Within r²SCAN, neutral V_Y in Y6C3Te2 [C2/m, no. 12] (site 4i at 0.27 0 0.82, Y-rich) is found to have a formation energy of the unrelaxed defect of 4.71 eV and a ΔM_net of -0.4 μB.

Within r²SCAN, V6P2N [C2/m, no. 12] is found to have an elastic stiffness constant C11 of 301 GPa, an elastic stiffness constant C12 of 175 GPa, an elastic stiffness constant C13 of 175 GPa, an elastic stiffness constant C22 of 339 GPa, an elastic stiffness constant C23 of 136 GPa and an elastic stiffness constant C33 of 438 GPa.

Ca4Ti3O10 [I4/mmm, no. 139] (at 20 GPa) was studied in TASK, where its calculated direct gap E_g,dir equals 3.198 eV.

LiCdBO3 [P-6] was studied in r²SCAN, where its highest LO frequency of the IR-active modes equals 1359 1/cm.

C6H6AsBrO3 [P21/c, no. 14] was studied in r²SCAN+rVV10, where its magnitude of the Br quadrupole coupling constant equals 551 MHz and its highest-frequency Br NQR line equals 276 MHz.

Experiment gives CdIn2S4 (Fd-3m) a static permittivity of 17. cadmoindite (cadmium indium sulfide) was studied in B3LYP, where its total (electronic + ionic) dielectric constant equals 14.

FrMnCl3 [P63/mmc, no. 194] was studied in r²SCAN+U+rVV10 shifted to the HSE06 gap, where its E_onset (direct absorption, α = 1/μm) equals 5.39 eV, its calculated E_onset − E_g equals 0.02 eV, its E_onset (direct absorption, α = 10/μm) equals 5.49 eV, its direct contribution to the absorption coefficient at 589 nm equals 0.00 per μm and its ideal solar cell efficiency for a 0.5 μm thick absorber with direct absorption only equals 0.0 %.

Within HSE06, Zn5CdTe6 [P31m] (remark: doubtful: it includes the strain energy of another functional's geometry) is found to have an alloy formation enthalpy from the P63mc parent compounds ZnTe and CdTe of 4.249 meV/atom.

Within r²SCAN+U, Ca2CoTeO6 [P21/c] (at 600 K) is found to have a frequency at 50% cumulative lattice thermal conductivity of 79 1/cm and a frequency at 90% cumulative lattice thermal conductivity of 216 1/cm.

calcium nickel nitride [P4/mmm, no. 123] (-1.6% uniaxial strain along [001]) was studied in MACE-MPA-0 (machine-learned potential), where its total energy per atom referenced to zero strain equals 5.867 meV/atom and its applied uniaxial stress (σ > 0 for tension) equals -8.126 GPa.

Within HSE06, electrons trapped by the film itself in amorphous O66.67Te33.33 (mean over sites) (remark: this method failed its lab check; a learned potential made the glass) is found to have a U_eff (q = -1) of -1.01 eV.

Within r²SCAN, La5Ni2Cu [I4/mcm, no. 140] is found to have a total magnetic moment per atom of 0.2 μB/atom.

LaCu6Ga4 [P-6m2, no. 187] was studied in r²SCAN, where its imaginary part of the interband dielectric function at 3 eV equals 11 and its imaginary part of the interband dielectric function at 5 eV equals 8.0.

ZnSnGeO5 [C2/c, no. 15] was studied in vdW-DF-cx, where its calculated VBM–CBM gap equals 1.8 eV.

NaV3F10 [C2/c, no. 15] was studied in r²SCAN+U, where its magnetisation μ_0M equals 0.37 T.

V on Ga's site in CuAu-ordered GaAlN2 [P-4m2] was studied in r²SCAN with HSE06 band edges, where its double donor level (2+/+) above E_v equals 1.58 eV, its double donor level (2+/+) below E_c equals 2.59 eV, its donor level (+/0) above E_v equals 2.37 eV and its donor level (+/0) below E_c equals 1.79 eV.

Within r²SCAN, Ir2FeGa [P4/mcc] is found to have a total magnetic moment per atom of 0.0 μB/atom.

Within r²SCAN, ZnHfN2 [I41/amd, no. 141] is found to have a B/G ratio of 1.86, a compressional wave velocity of 5.73 km/s, a v_t of 3.21 km/s, an average sound speed v_avg of 3.57 km/s, a θ_Debye of 473 K and a κ_min of 1.3 W/mK.

Within LDA, TiSb2O6F2 [P-3, no. 147] is found to have a lowest ω_opt(Γ) (< 0 if imaginary) of 75.97 1/cm.

Within PET-OMAD-S (machine-learned potential), CsNaY2Se4 [P-6m2, no. 187] is found to have a compression modulus of 38 GPa.

ordered Ga0.2Al0.8Sb [Imm2, no. 44] was studied in r²SCAN+rVV10, where its phonon cutoff frequency equals 341 1/cm, its highest LO phonon frequency at Γ equals 335 1/cm, its average phonon frequency equals 189 1/cm, its Debye characteristic temperature from the first moment of the phonon spectrum equals 363 K, its widest phononic band gap equals 76 1/cm and its zero-point vibrational energy equals 35.2 meV/atom.

Within r²SCAN, PdIr2S4 [Pnma, no. 62] is found to have an electron effective mass for density of states calculations of 1.6 m_0, a conduction-band effective DOS at room temperature of 5.1e+19 cm^-3, an energy separation between the two lowest conduction bands of 0.02 eV, a m_h of 2.3 m_0, a hole DOS effective mass of 4.8 m_0 and a valence-band effective DOS at room temperature of 2.6e+20 cm^-3.

Within r²SCAN, Y2CrN4 [P21/m] (remark: elastically unstable) is found to have an elastic stiffness constant C11 of 249 GPa, an elastic stiffness constant C12 of 61.0 GPa, an elastic stiffness constant C13 of 105 GPa, an elastic stiffness constant C22 of 128 GPa, an elastic stiffness constant C23 of 70.8 GPa and an elastic stiffness constant C33 of 259 GPa.

Within r²SCAN+U, CuPdTeO6 [C2/c, no. 15] is found to have a Te 5p orbital occupancy per atom of 1.2, a barycentre of the filled part of the Te 5p band referenced to the valence band edge E_v of -5.92 eV, an O 2p orbital occupancy per atom of 4.9 and a barycentre of the filled part of the O 2p band referenced to the valence band edge E_v of -3.25 eV.